DFT results

r²SCAN predicts that S1 Te4 Zn5 (Imm2) has an E<sub>form</sub> of -0.62 eV/atom. MACE-MPA-0+D3(BJ) (machine-learned potential) predicts that LaYScAlO6 (R3) has an E<sub>form</sub> of -3.64 eV/atom.